Simulation summary

Compound & Space group & System & Method & Result \\
\hline
Sn3GeSe4 & Pm & -2.25% uniaxial strain along [010], other dimensions held & rVV10 & minimum optical phonon frequency ω$_{min}$ at the Γ point (imaginary modes negative) 26.55 cm-1 \\
In$_{2}$AlAs$_{3}$ & P$\bar{3}$m1, No. 164 & - & MACE-MPA-0 (machine-learned potential) & minimum optical phonon frequency ω$_{min}$ at the Γ point (imaginary modes negative) 57.06 cm-1 \\
Pd2Tl3 & P-3m1 & -2.4% biaxial strain in the (10-10) plane & DFT (r2SCAN) & minimum optical phonon frequency ω$_{min}$ at the Γ point (imaginary modes negative) 49.07 cm-1 \\
Ru$_{2}$Pt$_{3}$Ag & P4/mmm, No. 123 & on the lattice of Ru2Ni3Ag & DFT-PBEsol & minimum optical phonon frequency ω$_{min}$ at the Γ point (imaginary modes negative) 100.0 cm-1 \\
MgHfRuRh & F$\bar{4}$3m, No. 216 & - & BEEF-vdW & minimum optical phonon frequency ω$_{min}$ at the Γ point (imaginary modes negative) 149.9 cm-1 \\
Ca$_{3}$MgN & Pm$\bar{3}$m, No. 221 & - & DFT-PBEsol & minimum optical phonon frequency ω$_{min}$ at the Γ point (imaginary modes negative) 157.8 cm-1; electron-phonon coupling strength λ 0.226; electronic MFP λ$_{e}$ (T = 300 K) 8.101 nm \\
HfPd$_{6}$Zn & P4/mmm, No. 123 & +1.5% biaxial strain in the (001) plane & hybrid DFT (HSE06) & minimum optical phonon frequency ω$_{min}$ at the Γ point (imaginary modes negative) 96.59 cm-1 \\
Hf$_{3}$TiO$_{8}$ & C2/m, No. 12 & -1.6% biaxial strain in the (001) plane & DFT-PBEsol & minimum optical phonon frequency ω$_{min}$ at the Γ point (imaginary modes negative) 69.20 cm-1; average electronic part of the relative permittivity 5.465; zero-frequency electronic refractive index (directional average) 2.338 \\
Ga4NAs2Sb & I-42m & at 0.5 GPa & MACE-MPA-0 (machine-learned potential) & minimum optical phonon frequency ω$_{min}$ at the Γ point (imaginary modes negative) 74.17 cm-1 \\
Cs$_{2}$SrMnI$_{2}$Br$_{4}$ & I4/mmm, No. 139 & - & hybrid DFT (HSE06) & minimum optical phonon frequency ω$_{min}$ at the Γ point (imaginary modes negative) -25.78 cm-1 \\
Mg$_{2}$Pb$_{3}$ & R$\bar{3}$m, No. 166 & +1.2% shear strain between [0001] and [11-20] & DFT-PBEsol & minimum optical phonon frequency ω$_{min}$ at the Γ point (imaginary modes negative) 16.18 cm-1 \\
Al4PAs3 & I-42m & - & DFT (LDA) & minimum optical phonon frequency ω$_{min}$ at the Γ point (imaginary modes negative) 100.7 cm-1 \\
Ni$_{3}$AgAu$_{2}$In$_{6}$ & R$\bar{3}$, No. 148 & +1.5% biaxial strain in the (0001) plane & DFT (r2SCAN) & minimum optical phonon frequency ω$_{min}$ at the Γ point (imaginary modes negative) 59.63 cm-1 \\
AgHS & Aem2, No. 39 & +1.5% biaxial strain in the (100) plane, other dimensions held & rVV10 & minimum optical phonon frequency ω$_{min}$ at the Γ point (imaginary modes negative) 48.22 cm-1 \\
Ti$_{3}$MoSi$_{2}$ & Cmmm, No. 65 & - & DFT (r2SCAN) & minimum optical phonon frequency ω$_{min}$ at the Γ point (imaginary modes negative) 170.8 cm-1 \\
Cd3Se2Te & Imm2 & - & hybrid DFT (HSE06) & minimum optical phonon frequency ω$_{min}$ at the Γ point (imaginary modes negative) 40.88 cm-1 \\
AgAlO$_{2}$ & P3m1, No. 156 & - & r2SCAN+D3(BJ) & minimum optical phonon frequency ω$_{min}$ at the Γ point (imaginary modes negative) -41.60 cm-1; average electronic part of the relative permittivity 4.992; zero-frequency electronic refractive index (directional average) 2.234; birefringence (n$_{e}$ − n$_{o}$) 0.115 \\
InGa$_{3}$N$_{2}$As$_{2}$ & R3m, No. 160 & - & PET-OMat-S (machine-learned potential) & minimum optical phonon frequency ω$_{min}$ at the Γ point (imaginary modes negative) 37.60 cm-1 \\
BeMn$_{4}$Se$_{2}$Te$_{3}$ & Cm, No. 8 & on the lattice of BeCd4Se2Te3 & DFT (r2SCAN) & minimum optical phonon frequency ω$_{min}$ at the Γ point (imaginary modes negative) 42.02 cm-1 \\
Zr6WPt & I4/mmm & at 3 GPa & PET-OMAD-S (machine-learned potential) & minimum optical phonon frequency ω$_{min}$ at the Γ point (imaginary modes negative) 97.55 cm-1 \\
Li$_{2}$SrI$_{4}$ & C2/m, No. 12 & - & DFT-PBEsol & minimum optical phonon frequency ω$_{min}$ at the Γ point (imaginary modes negative) 25.30 cm-1; average electronic part of the relative permittivity 3.447; zero-frequency electronic refractive index (directional average) 1.857 \\
InAlP$_{2}$ & R3m, No. 160 & +3% biaxial strain in the (11-20) plane, other dimensions held & DFT-PBEsol & minimum optical phonon frequency ω$_{min}$ at the Γ point (imaginary modes negative) 49.75 cm-1 \\
MgHgTe$_{2}$ & P$\bar{4}$m2, No. 115 & - & PET-OMat-S+D3(BJ) (machine-learned potential) & minimum optical phonon frequency ω$_{min}$ at the Γ point (imaginary modes negative) 23.51 cm-1 \\
InGa$_{3}$Al$_{4}$P$_{8}$ & R3m, No. 160 & - & DFT (r2SCAN) & minimum optical phonon frequency ω$_{min}$ at the Γ point (imaginary modes negative) 39.86 cm-1; average lattice thermal conductivity at room temperature 33.95 W/(m K); 300 K lattice thermal conductivity (LTC) transverse to the c axis 41.46 W/(m K); orientation-averaged phonon thermal conductivity at room temperature for isotopically pure material 34.50 W/(m K) \\